SmBrClF [R3m]
functional: r2SCAN+rVV10 shifted to the HSE06 gap
remark: 4f levels left out
optical absorption edge at 1 μm⁻¹ (direct transitions only): 5.30 eV
calculated onset–gap separation (E_onset − E_gap): 0.06 eV
optical absorption edge at 10 μm⁻¹ (direct transitions only): 6.41 eV
α_dir(589 nm): 0.00 per μm
η_max of an ideal 0.5 μm thick solar cell (direct transitions only): 0.0 %

Pb3TlCs4F12 [Im-3m, cubic]
functional: r2SCAN
imaginary dielectric function ε2 (interband only) at 3 eV: 0.05
imaginary dielectric function ε2 (interband only) at 5 eV: 3.4

MgCd7Te8 [F-43m], Mg on Cd's site, site 24g at 0.0 0.25 0.25, in the growth that favours it most
functional: r2SCAN+rVV10 with HSE06 band edges
E_form (EF at midgap): 0.00 eV

Gd3Ni3AlGa2 [Amm2]
functional: PBEsol
electronic density of states near the Fermi level (within about 0.4 eV): 0.718 states/eV per atom
spin polarization near the Fermi level: -1.20 %
maximum site-projected spin moment: 6.812 μB
ΔE_mix vs. P-62m GdNiAl and P-62m GdNiGa: -2.763 meV per atom

AlPd2Y [R-3m, rhombohedral]
functional: r2SCAN
wavelength of the dip in R(λ): 400 nm
dip reflectance: 36 %

Y6PN2S3 [C2/m, monoclinic]
functional: r2SCAN
ε′(633 nm): -0.84
imaginary part of the relative permittivity at 633 nm: 2.7

IrZnCaO5 [C2/c, monoclinic]
functional: r2SCAN
Néel temperature: 137 K
mean-field ordering temperature: 182 K
Weiss temperature: -140 K
energy width of the spin-wave spectrum: 37 meV
largest spin-wave velocity: 16 km/s
min. magnon speed: 13 km/s

scheelite-type calcium selenate, Ca interstitial, in equilibrium with the phases into which the crystal would decompose
functional: r2SCAN with HSE06 band edges
remark: further charges may be stable
charge-state +1 formation energy (EF at the VB maximum): 2.43 eV
charge-state 0 formation energy (EF at the VB maximum): 5.71 eV